First-principles data

Within PET-OMat-S (machine-learned potential), MoV3C4 (Pmm2, orthorhombic) is found to have a cell volume V (8 atoms) of 94.70 Å³.

Within r2SCAN meta-GGA, BaBe2(PO4)2 (P21/c, monoclinic) is found to have a conventional cell volume of 646.4 Å³, a number of formula units Z of 4 and a volume per atom of 12.43 Å³.

Within r2SCAN+rVV10, L21 Ru2FeSn is found to have a volume of the unit cell (16 atoms) of 234.2 Å³.

GaAl2BAs4 (Cm, monoclinic) was studied in SevenNet-l3i5+D3(BJ) (machine-learned potential), where its unit cell volume equals 325.1 Å³ and its number of atoms in the cell equals 16.

ReNiSn (P4/nmm) was studied in r2SCAN meta-GGA, where its unit cell volume equals 99.83 Å³ and its number of formula units Z equals 2.

Within r2SCAN meta-GGA, m-Li2ZrO3 is found to have a volume of the unit cell of 242.6 Å³ and a number of atoms in the cell of 24.

Within r2SCAN meta-GGA, ZrZnAl2 (I4/mmm, tetragonal) is found to have a conventional cell volume (Z = 8) of 534.7 Å³.

Within PET-OMat-S (machine-learned potential), Mg3PdAu (Cmcm, orthorhombic) is found to have a cell volume V of 357.9 Å³ and a number of formula units Z of 4.

LaTlInBiSe4 (P2/m, monoclinic) was studied in GGA-PBEsol, where its volume of the conventional unit cell equals 237.1 Å³ and its number of atoms in the cell equals 8.

Ba2NiHg (R3m) was studied in vdW-DF3-opt2, where its unit cell volume (hexagonal axes, 12 atoms) equals 446.1 Å³.

Within BLYP, RuVO4 (Cmmm) is found to have a conventional cell volume of 127.7 Å³, a number of atoms in the cell of 12 and a volume per atom of 10.64 Å³.

Within MS-PBEl, ZrSi2 (Cmcm, orthorhombic) is found to have a unit cell volume of 200.5 Å³, a number of formula units Z of 4 and a volume per atom of 16.71 Å³.

TlCu3In6SiTe13 (P1, triclinic) was studied in r2SCAN+rVV10, where its unit cell volume equals 789.8 Å³ and its number of formula units Z equals 1.

Mg3NbN3 (Cmcm, orthorhombic) was studied in PET-OMat-S (machine-learned potential), where its cell volume V equals 372.1 Å³ and its number of formula units Z equals 4.

Within MACE-MPA-0 (machine-learned potential), GaAlN2 (Pna21, orthorhombic) is found to have a cell volume (16 atoms) of 178.9 Å³ and a volume per atom of 11.18 Å³.

MgPbSe2 (I-42d, tetragonal) was studied in r2SCAN meta-GGA, where its unit-cell volume (Z = 4) equals 516.9 Å³.

Within rev-vdW-DF2, Mo2TiTe6 (C2/m, monoclinic) is found to have a unit-cell volume of 484.2 Å³ and a number of atoms in the cell of 18.

Within rev-vdW-DF2, Tl3PS4 (Pnma, orthorhombic) is found to have a cell volume of 863.7 Å³, a number of atoms in the cell of 32 and a volume per atom of 26.99 Å³.

Pd2CuSn (Fm-3m, cubic) was studied in GGA-PBEsol, where its unit cell volume (16 atoms) equals 242.1 Å³.

Ti3Nb2B2 (Cmmm, orthorhombic) was studied in r2SCAN meta-GGA, where its volume of the conventional unit cell (Z = 2) equals 191.4 Å³.

Hg4ZnSe2Te3 (R3m, rhombohedral) was studied in AM05+U, where its cell volume V (hexagonal axes) equals 938.7 Å³ and its number of formula units Z equals 3.

vacancy-ordered double perovskite Cs2MoCl6 was studied in MACE-MPA-0 (machine-learned potential), where its volume of the unit cell (36 atoms) equals 1254 Å³ and its volume per atom equals 34.83 Å³.

AgFe2SbTe4 (C2, monoclinic) was studied in SevenNet-l3i5 (machine-learned potential) (remark: doubtful: it relaxed to a cell whose proportions differ from the given one's by over 8%), where its unit cell volume equals 447.9 Å³, its number of atoms in the cell equals 16 and its volume per atom equals 28.00 Å³.

Bi2Mo2O7 (Fd-3m, cubic) was studied in r2SCAN meta-GGA, where its unit cell volume (Z = 8) equals 1157 Å³.